DFT results

HSE06+BSE predicts that wolframite-type InVO4 (space group P2/c) has a binding energy E_b of the lowest-energy direct exciton of 0.431 eV and a lowest optically allowed excitonic transition energy of 2.597 eV.
HSE06+BSE predicts that As2CaO8Sn (space group #12) has a binding energy E_b of the lowest-energy direct exciton of 0.713 eV, a lowest optically allowed excitonic transition energy of 3.734 eV and a n_BSE(589 nm) of 1.816.
Experiment gives unstrained GaO4P (cristobalite type) a refractive index of 1.56 (at 589 nm). HSE06+BSE predicts that GaO4P (space group #82) (+1.5% uniaxial strain along [110], other dimensions held) has a binding energy E_b of the lowest-energy direct exciton of 1.414 eV, a lowest optically allowed excitonic transition energy of 6.090 eV and a n_BSE(589 nm) of 1.603.
HSE06+BSE predicts that F4GaRb (space group #123) has a binding energy E_b of the lowest-energy direct exciton of 1.742 eV, a lowest optically allowed excitonic transition energy of 6.429 eV and a n_BSE(589 nm) of 1.502.
HSE06+BSE gives AlNbO4 (space group #216) (on the lattice of GaNbO4) a binding energy E_b of the lowest-energy direct exciton of 2.970 eV, a lowest optically allowed excitonic transition energy of 3.975 eV and a n_BSE(589 nm) of 1.656.
HSE06+BSE gives Mg2O6ScTa (space group #146) (+0.75% biaxial strain in the (0001) plane) a binding energy E_b of the lowest-energy direct exciton of 1.083 eV, a lowest optically allowed excitonic transition energy of 5.139 eV and a n_BSE(589 nm) of 2.123.
HSE06+BSE gives CsF4TlZn (space group #107) a binding energy E_b of the lowest-energy direct exciton of 1.149 eV, a lowest optically allowed excitonic transition energy of 4.624 eV and a n_BSE(589 nm) of 1.783.
HSE06+BSE gives BeMg3O4 (space group #8) a binding energy E_b of the lowest-energy direct exciton of 0.542 eV, a lowest optically allowed excitonic transition energy of 4.992 eV and a n_BSE(589 nm) of 1.787.
HSE06+BSE gives LiScBr4 (space group P2/m) a binding energy E_b of the lowest-energy direct exciton of 1.122 eV and a lowest optically allowed excitonic transition energy of 3.104 eV.
HSE06+BSE predicts that MoO8WZr (space group #156) has a binding energy E_b of the lowest-energy direct exciton of 1.314 eV, a lowest optically allowed excitonic transition energy of 3.668 eV and a n_BSE(589 nm) of 2.063.
Measurements on unstrained O2Si (tridymite, P63/mmc) find a refractive index of 1.47 (mean index, high-temperature form). Measurements on unstrained O2Si (α-quartz, P3121) find an exciton binding energy of 0.6 eV (single crystal, approximate, absorption edge minus first exciton peak). HSE06+BSE gives β-tridymite O2Si (space group #194) (+2.4% shear strain between [1-100] and [0001]) a binding energy E_b of the lowest-energy direct exciton of 1.378 eV and a n_BSE(589 nm) of 1.496.
G0W0+BSE gives SrSnTi2O6 (space group R3) a binding energy E_b of the lowest-energy direct exciton of 0.502 eV, a lowest optically allowed excitonic transition energy of 3.764 eV and a n_BSE(589 nm) of 2.255.
HSE06+BSE predicts that S (space group C2/c) (+3% shear strain between [010] and [001]) has a binding energy E_b of the lowest-energy direct exciton of 0.669 eV and a lowest optically allowed excitonic transition energy of 2.466 eV.
HSE06+BSE gives the AuH2Li(11-20) surface (space group #166) (7.8 Å film) a binding energy E_b of the lowest-energy direct exciton of 0.671 eV and a lowest optically allowed excitonic transition energy of 1.520 eV.
HSE06+BSE gives Cl (space group #61) a binding energy E_b of the lowest-energy direct exciton of 3.285 eV and a lowest optically allowed excitonic transition energy of 3.143 eV.
HSE06+BSE gives a free-standing 2D crystal of PtSSe (space group #12) (1 layer) a binding energy E_b of the lowest-energy direct exciton of 0.579 eV and a lowest optically allowed excitonic transition energy of 1.774 eV.
HSE06+BSE predicts that ordered In0.5Al0.5Cl3 (space group #5) (+1% uniaxial strain along [100]) has a binding energy E_b of the lowest-energy direct exciton of 1.293 eV, a lowest optically allowed excitonic transition energy of 4.266 eV, a strong-absorption edge at α = 10 × 10⁴ cm⁻¹ of 4.217 eV, a reflectance (589 nm) of 10.07 % and an optical constant n at 589 nm of 1.930.
HSE06+BSE gives F6TaTl (space group #166) a binding energy E_b of the lowest-energy direct exciton of 3.416 eV, a lowest optically allowed excitonic transition energy of 4.353 eV, a strong-absorption edge at α = 10 × 10⁴ cm⁻¹ of 5.067 eV, a reflectance (589 nm) of 6.673 % and an optical constant n at 589 nm of 1.697.
HSE06+BSE gives LiO (space group #12) (-3.6% uniaxial strain along [010]) a binding energy E_b of the lowest-energy direct exciton of 2.741 eV and a lowest optically allowed excitonic transition energy of 4.181 eV.
HSE06+BSE predicts that CH3Br (space group #14) (on the lattice of CH3Cl) has a binding energy E_b of the lowest-energy direct exciton of 1.854 eV, a lowest optically allowed excitonic transition energy of 4.105 eV and a n_BSE(589 nm) of 1.853.
Experiment gives unstrained O2Te (P41212) a refractive index of 2.27 (at 633 nm). HSE06+BSE gives α-O2Te (space group #92) (+1% biaxial strain in the (001) plane) a binding energy E_b of the lowest-energy direct exciton of 0.486 eV, a reflectance (589 nm) of 18.54 % and an optical constant n at 589 nm of 2.512.
As measured, MgGeO3 (phase not stated) at ambient pressure has a refractive index of 1.755 (at 589 nm, middle principal value). HSE06+BSE predicts that MgGeO3 (space group P21/m) (at 3 GPa) has a binding energy E_b of the lowest-energy direct exciton of 0.656 eV, a lowest optically allowed excitonic transition energy of 4.730 eV and a n_BSE(589 nm) of 1.812.
Measurements on CaO4W (I41/a) find a refractive index of 1.92 (tetragonal, anisotropic). HSE06+BSE predicts that CaO4W (space group #88) has a binding energy E_b of the lowest-energy direct exciton of 1.419 eV, a lowest optically allowed excitonic transition energy of 4.479 eV and a n_BSE(589 nm) of 2.058.
Measurements on N2 (solid) at ambient pressure find a refractive index of 1.22 (4 K). HSE06+BSE gives N (space group P-1) (at 1 GPa) a binding energy E_b of the lowest-energy direct exciton of 5.168 eV, a lowest optically allowed excitonic transition energy of 7.518 eV and a n_BSE(589 nm) of 1.456.